monoclinic PdSbO4 (P2/c) by r2SCAN shifted to the HSE06 gap → refractive index at long wavelengths 2.97, electronic permittivity 8.83, refractive index at 589 nm 3.98, birefringence at long wavelengths 0.308, birefringence at 589 nm 1.610, onset of direct absorption at 1 per μm 1.47 eV
CaMgAuIn (C2/m) by DFT-r2SCAN → field gradient Vzz (Ca) 2.49 ×10²¹ V/m², field gradient's asymmetry (Ca) 0.57, quadrupole coupling size (Ca) 2.45 MHz, highest NQR line (Ca) 0.508 MHz, field gradient Vzz (Mg) 1.28 ×10²¹ V/m², field gradient's asymmetry (Mg) 0.54
monoclinic yttrium bismuth sulfide (YBiS3) (P21/m), at a temperature of 600 K by r2SCAN+rVV10 → frequency below which heat is carried in 100 nm grains (50%) 42 cm-1, frequency below which heat is carried in 100 nm grains (90%) 125 cm-1
RbAgCu2I4 (I222) by r2SCAN+rVV10 → electron effective mass 0.42 electron masses
cubic barium zirconium titanium oxide (Ba2ZrTiO6) (Fm-3m), (210) surface, half a plane of Ba2O2 termination above ZrTiO4, from the bulk band edges by DFT-HSE06 → surface electron affinity 2.71 eV
rock-salt TaC (Fm-3m), dilute W solute by DFT-r2SCAN (remark: it replaces Ta; with a chemical potential of -1.38 eV for the replaced atom) → heat of solution from its element 0.46 eV
cubic Y-Ru-In-Ga compound Y3Ru3InGa8 (Pm-3m) by DFT-r2SCAN → interband ε2 (0.5 eV) 43, interband ε2 (0.75 eV) 25, interband ε2 (1 eV) 16, interband ε2 (1.25 eV) 19, interband ε2 (1.5 eV) 24, interband ε2 (2 eV) 22
orthorhombic hafnium telluride (HfTe5) (Cmcm) by rev-vdW-DF2 → magnetic moment 0.00 μB per atom
orthorhombic La-Sn-Bi compound La2Sn3Bi3 (Pmmm) by r2SCAN+rVV10 → elastic constant (C11) 78.0 GPa, elastic constant (C12) 54.2 GPa, elastic constant (C13) 51.4 GPa, elastic constant (C22) 72.5 GPa, elastic constant (C23) 48.8 GPa, elastic constant (C33) 69.2 GPa
Ga8P5As3 (P3m1), Al substituting for Ga (site 2 of 8), 1 in 24 by DFT (LDA) (remark: doubtful: it includes the strain energy of another functional's geometry) → substitution energy -0.42 eV
hexagonal magnesium scandium nitride (Mg3ScN3) (P63/mmc) by DFT-HSE06 → calculated least direct gap 3.51 eV
orthorhombic WK3OS3Cl (Pca21) by r2SCAN+rVV10 → electron mass (along b) 1.5 m_e, electron mass (along c) 2.2 m_e, electron mass (along a) 2.3 m_e
monoclinic BaSbSe2F (P21/c), sheet, 1L by HSE12+SOC (remark: doubtful) → hole mass (harmonic mean over directions) 0.988 m_e
orthorhombic Dy-Ag-Sn compound Dy3Ag4Sn4 (Immm) by DFT-r2SCAN → highest mode slope 4.4 cm-1/GPa, highest mode Gruneisen parameter 1.98, least Gruneisen parameter of modes from 50 cm-1 1.66, bulk modulus 83 GPa
tetragonal Ni2Ce3B2N3 (I4/mmm) by DFT-r2SCAN → mean interband ε2 from 800 to 2500 nm 25
Sr7Hf(BO3)6 (R-3) by DFT-r2SCAN → elastic constant (C11) 86.7 GPa, elastic constant (C12) 15.1 GPa, elastic constant (C13) 18.9 GPa, elastic constant (C33) 107 GPa, elastic constant (C44) 44.1 GPa, elastic constant (C14) -6.8 GPa
Ag5PdTe6 (C2/m) by r2SCAN+rVV10 → absorption of a small sphere in water (400 to 700 nm) 35 μm²/μm³, absorption of a small sphere in water (700 to 1350 nm) 3.4 μm²/μm³
cubic tungsten iron silicide (WFeSi) (F-43m) by DFT-r2SCAN → mean phonon frequency (W) 164 cm-1, mean phonon frequency (Fe) 309 cm-1, mean phonon frequency (Si) 345 cm-1
chalcopyrite AgAlSe2 (I-42d), electrons by HSE06 + spin-orbit coupling → Seebeck coefficient at 600 K (doping 1e+18 per cm³) -357 μV/K, Seebeck coefficient at 600 K (doping 1e+19 per cm³) -172 μV/K, Seebeck coefficient at 600 K (doping 1e+20 per cm³) -53 μV/K
Cu3Au4Ga2 (C2/m) by DFT-r2SCAN → volume 15.0 Å³ per atom
triclinic C12H10Cl2NNaO5 (P-1) by r2SCAN+rVV10 → electrons per atom (filled shells, C 2p) 2.4, band centre from the valence band top (filled shells, C 2p) -5.88 eV, electrons per atom (filled shells, O 2p) 4.7, band centre from the valence band top (filled shells, O 2p) -4.27 eV, electrons per atom (filled shells, N 2p) 2.7, band centre from the valence band top (filled shells, N 2p) -6.81 eV
orthorhombic Ag2Cs4SbP (Amm2) by r2SCAN+rVV10 → field gradient Vzz (Ag) -21.6 ×10²¹ V/m², field gradient's asymmetry (Ag) 0.00, field gradient Vzz (Sb) -10.9 ×10²¹ V/m², field gradient's asymmetry (Sb) 0.12, quadrupole coupling size (Sb) 142 MHz, highest NQR line (Sb) 42.6 MHz
monoclinic Sr-Pt-Bi compound SrPt2Bi2 (P21/m) by r2SCAN+rVV10 → electrons per atom (filled shells, Pt 5d) 9.2, band centre from the Fermi level (filled shells, Pt 5d) -3.23 eV, electrons per atom (filled shells, Bi 6s) 1.8, band centre from the Fermi level (filled shells, Bi 6s) -11.35 eV, electrons per atom (filled shells, Bi 6p) 3.5, band centre from the Fermi level (filled shells, Bi 6p) -3.57 eV
tetragonal Mo2EuGe2N (P4/mmm) by DFT-r2SCAN → colour CIELAB (L*) 78, colour CIELAB (a*) -4, colour CIELAB (b*) 4, colour CIELAB (C*) 6
Pm-3m TiRe(111) on P-6m2 WC(10-11) by r2SCAN+rVV10 → work of separation 5.84 J/m², shortest distance across 2.06 Å, contact potential 0.220 eV
orthorhombic Li2CoPO4F (Pnma) by r2SCAN+U → formation energy -2.48 eV per atom
Rb3AgS2 (R-3c) by r2SCAN+rVV10 → energy above hull 0.0 meV/atom, cohesive energy 3.00 eV/atom, density 3.39 g/cm³
rhombohedral rubidium cerium protactinium sulfide (Rb4Ce3PaS8) (R-3m) by r2SCAN+rVV10 → states at the Fermi level per eV per atom of its element (Ce 5d) 0.61, states at the Fermi level per eV per atom of its element (Ce 4f) 0.86, states at the Fermi level per eV per atom of its element (Pa 6d) 0.54, states at the Fermi level per eV per atom of its element (Pa 5f) 2.14, states at the Fermi level per eV per atom of its element (S 3p) 0.037
monoclinic Sc-Hf-Fe compound Sc2Hf3Fe2 (C2/m) by r2SCAN + spin-orbit coupling → orbital moments (spins along [0.48 0 1], Sc) -0.003 μB, orbital moments (spins along b, Sc) -0.004 μB
triclinic iron oxide (Fe14O15) (P-1) by r2SCAN+U shifted to the HSE06 gap → refractive index at long wavelengths 2.28, electronic permittivity 5.21, refractive index at 589 nm 2.20, birefringence at long wavelengths 0.116, birefringence at 589 nm 0.832, onset of direct absorption at 1 per μm 1.92 eV
Ag5As (Amm2) by DFT-r2SCAN → absorption of a small sphere in water (400 to 700 nm) 18 μm²/μm³, absorption of a small sphere in water (700 to 1350 nm) 3.7 μm²/μm³
aluminum nitride (AlN), complex formed by nitrogen-site sulfur and nitrogen-site sulfur (S_N–S_N) by DFT-HSE06 → binding energy (positive if they attract) (Fermi level at the valence band's top) -0.59 eV, binding energy (positive if they attract) (Fermi level at mid-gap) -0.59 eV, binding energy (positive if they attract) (Fermi level at the conduction band's bottom) 0.16 eV, binding energy (positive if they attract) (between neutral defects) 0.14 eV